Formula & Space group & Case & Theory & Result \\
\hline
BaNbP$_{2}$O$_{8}$ & C2/m & +1.5% uniaxial strain along [100] & DFT-r2SCAN & lowest zone-center optical phonon frequency (negative if imaginary) 61.13 cm⁻¹ \\
IBr$_{3}$ & P$\bar{1}$ & at 2 GPa & r2SCAN+D3(BJ) & lowest zone-center optical phonon frequency (negative if imaginary) 47.24 cm⁻¹ \\
HgSbS$_{3}$ & Cmc2$_{1}$ & - & rVV10 & lowest zone-center optical phonon frequency (negative if imaginary) -42.89 cm⁻¹ \\
Ca$_{4}$N$_{2}$BrI & R$\bar{3}$m & - & PET-MAD-S 1.6 (machine-learned potential) & lowest zone-center optical phonon frequency (negative if imaginary) 57.47 cm⁻¹ \\
KLuSe2 & P-3m1 & +2% biaxial strain in the (10-10) plane, other dimensions held & DFT-r2SCAN & lowest zone-center optical phonon frequency (negative if imaginary) 71.22 cm⁻¹; average high-frequency dielectric constant 4.877; directionally averaged long-wavelength refractive index 2.208 \\
Au$_{2}$In$_{2}$SnSb & R3m & - & DFT-PBEsol & lowest zone-center optical phonon frequency (negative if imaginary) 32.01 cm⁻¹; ρ$_{ph}$(300 K) in the ab plane 18.51 μΩ cm; c-axis electron-phonon resistivity at room temperature 20.38 μΩ cm; λ$_{e}$-ph 0.531; conduction-electron mean free path at room temperature 8.022 nm \\
TiF3 & Pm-3m & - & optB88-vdW & lowest zone-center optical phonon frequency (negative if imaginary) 178.0 cm⁻¹ \\
BaTl2Te4 & P4/nbm & - & PET-OMAD-S (machine-learned potential) & lowest zone-center optical phonon frequency (negative if imaginary) 29.93 cm⁻¹ \\
Ba$_{2}$MgH$_{6}$ & Fm$\bar{3}$m & - & r2SCAN+D3(BJ) & lowest zone-center optical phonon frequency (negative if imaginary) 98.09 cm⁻¹; average high-frequency dielectric constant 4.261; directionally averaged long-wavelength refractive index 2.064; refractive index difference n$_{e}$ − n$_{o}$ 0.000 \\
Sc$_{3}$As$_{2}$S & Immm & at 20 GPa & DFT-r2SCAN & lowest zone-center optical phonon frequency (negative if imaginary) 121.0 cm⁻¹ \\
NaLi$_{2}$ScP$_{2}$ & P$\bar{3}$m1 & - & PET-OMat-S+D3(BJ) (machine-learned potential) & lowest zone-center optical phonon frequency (negative if imaginary) 140.8 cm⁻¹ \\
ZrMoZn4 & F-43m & -0.5% biaxial strain in the (111) plane & DFT-PBEsol & lowest zone-center optical phonon frequency (negative if imaginary) 100.5 cm⁻¹ \\
LaWO$_{4}$ & Cmmm & - & DFT-PBEsol & lowest zone-center optical phonon frequency (negative if imaginary) -68.08 cm⁻¹ \\
CaCd$_{2}$S$_{3}$ & C2/m & - & DFT-HSE06 & lowest zone-center optical phonon frequency (negative if imaginary) 66.70 cm⁻¹ \\
Ag3Cd2BiO6 & C2/m & -2% biaxial strain in the (010) plane & DFT-PBEsol & lowest zone-center optical phonon frequency (negative if imaginary) 30.17 cm⁻¹ \\
Na5NpO6 & C2/m & +2.25% biaxial strain in the (100) plane & DFT-PBEsol & lowest zone-center optical phonon frequency (negative if imaginary) 46.49 cm⁻¹; average high-frequency dielectric constant 3.366; directionally averaged long-wavelength refractive index 1.835 \\